DFT results

Formula & Symmetry & Theory & Calculated bandgap energy [eV] \\
\hline
rhombohedral Mg$_7$SBr$_{12}$ & R-3 & HSE06 & 5.12 \\